Calculated properties

Compound, Space group, System, Functional, Peak figure of merit with holes at 900 K for the lattice scaled from 300 K
Na5SrNbP4, Cmc21, temperature: 300, "derived from AMSET without the carriers' screening of phonons (r2SCAN's bands fitted to HSE06's, with spin-orbit coupling), and from the phonons' Boltzmann equation (r2SCAN)", 0.28